When HfNb2Ge2 [P4/mbm] is calculated with DFT-r2SCAN, the average interband ε₂ between 800 and 2500 nm is 41. We ran r²SCAN with HSE06's shift on amorphous P11Ge6Te83 (remark: a learned potential made the glass) and found that its index of refraction at 1550 nm is 4.929. We ran HLE17 on TiSi3TaC5 [P3m1] and found that its density of states within about 0.4 eV of the Fermi energy is 0.208 states/eV per atom. We ran AM05 on SnCd3Te4 [I-42m] and found that its average electron effective mass is 0.25 m0. When BaPdAgGa [R3m] is calculated with DFT (LDA) (remark: doubtful: it includes the strain energy of another functional's geometry), the E_f is -0.45 eV/atom. When MnTcBr6 [P-31m] is calculated with r²SCAN+U+rVV10, the valence-band separation Ev1 − Ev2 within the VBM spin channel is 0.00 eV. We ran DFT-HSE06 on Y-site Mg in yttrium cyanamide [C2/m] (remark: further charges may be stable) and found that its transition level ε(0/-) measured from the VBM is 0.61 eV and its transition level ε(0/-) measured down from the CBM is 2.96 eV. When K4CuV5O15Cl [P4] is calculated with DFT-r2SCAN, the ΔE_hull is 0.0 meV atom⁻¹, the cohesive energy per atom is 5.25 eV/atom and the density is 2.91 g cm⁻³. We ran PET-OMat-S (machine-learned potential) on HfRu3Si4 [Pm] and found that its bulk modulus B0 is 173 GPa. We ran DFT-r2SCAN on HoNiGe3 [Cmmm] and found that its superconducting gap Δ neglecting 4f magnetic moments is 0.088 meV, its London penetration depth λL without 4f magnetic moments is 56 nm, its coherence length ξ neglecting 4f moments is 1200 nm, its electronic specific heat coefficient γ including electron-phonon enhancement is 4.0 mJ/(K² mol of formula units), its density of states at the Fermi level for both spins is 0.24 per eV per atom and its ħω_p is 4.2 eV. When SrCaSi [P4/nmm] is calculated with DFT-r2SCAN, the E_f is -0.49 eV/atom. When NaSrAcCl6 [P42nm] is calculated with r²SCAN+rVV10, the average Bader charge of Na is 0.89 e, the average Bader charge of Sr is 1.64 e, the average Bader charge of Ac is 2.28 e and the average Bader charge of Cl is -0.80 e. When Ra2Te3 [P-1] is calculated with r²SCAN+rVV10 shifted to the HSE06 gap, the index of refraction at 53° to the a-axis for a wavelength of 589 nm is 2.48, the RI at 589 nm (29° from the c axis) is 2.51 and the refractive index at 589 nm for light polarized at 52° to b is 6.48. When I-site F in hafnium iodide [C2/c] (Wyckoff site 8f, x = 0.05, y = 0.37, z = 0.12, optimal growth conditions for forming this defect) is calculated with r²SCAN+rVV10 with HSE06 band edges, the defect formation energy at mid-gap is 0.53 eV. We ran r²SCAN with HSE06 band edges on Cl on O's site in β-Ga2O3 [C2/m] (site 4i at 0.16 0 0.61) (remark: further charges may be stable) and found that its transition level ε(+/0) measured down from the CBM is 0.03 eV. When amorphous TiO2 on Ge7Sn is calculated with r²SCAN with hybrid band edges (remark: a learned potential made the glass; this method failed its lab check), the conduction band offset (barrier for electrons) is 1.301 eV and the valence band offset (barrier for holes) is 3.34 eV. When HfZnGe [P4/nmm] is calculated with DFT-r2SCAN, the ε2 at 3 eV excluding the intraband (Drude) term is 19 and the ε2 at 5 eV excluding the intraband (Drude) term is 14. We ran DFT-PBEsol on Sc3Mn2Pd [P4/mmm] (using the Ti3Mn2Pd cell parameters) and found that its net magnetization is 0.39 μB per atom. When MnSe2Br [C2/m] is calculated with r²SCAN with spin–orbit coupling, the magnetic hardness parameter κ is 1.08, the theoretical maximum energy product is 28 kJ/m³ and the spin magnetization μ₀M is 0.38 T. We ran DFT-r2SCAN on MgPd9Te2 [P4/mmm] and found that its resistivity–mean free path product along the worst axis is 54.5 ×10⁻¹⁶ Ω m². We ran DFT-r2SCAN on Sr2Ru2GeN [Immm] and found that its average Bader charge of Sr is 1.38 e, its average Bader charge of Ru is -0.51 e, its average Bader charge of Ge is -0.40 e and its average Bader charge of N is -1.34 e. When a (110) slab of NbMn [Pm-3m] (spin-unpolarized) is calculated with DFT-r2SCAN, the work function is 4.54 eV. We ran DFT-PBEsol on Ti2InN MAX phase and found that its density is 6.66 g cm⁻³, its energy relative to competing phases is -72 meV atom⁻¹ and its electronic density of states at the Fermi level N(EF) is 0.58 per eV per atom. When it is measured, the density is 6.54 g/cm³ (hexagonal, X-ray density). When U4CoGa12 [Im-3m] is calculated with DFT-r2SCAN, the minimum cobalt–gallium bond distance d_min is 2.41 Å, the shortest Ga–Ga distance is 2.84 Å and the minimum uranium–gallium bond distance d_min is 3.02 Å.